Calculated properties

1. Ga5Eu3 (space group Cmcm): r2SCAN interband ε_2 averaged over 800–2500 nm 30
2. LiEu2Si3 (space group C2/m), 151Eu Mössbauer spectrum: r2SCAN mean IS (vs. EuF3) -8.6 mm/s
3. melt-quenched amorphous Si0.845N0.155:H (16 at.% H, ρ = 2.346 g/cm³): r2SCAN (remark: a learned potential made the glass) zero-frequency dielectric constant 13.534
4. LiVTe2 (space group C2/m): r2SCAN interband ε_2 averaged over 800–2500 nm 7.8